Calculated properties

Compound	Space group	Functional	⟨dNN⟩ (Nb site, 5-fold coordination) [angstrom]
HfZrNb2O8	Pm	PBE	2.098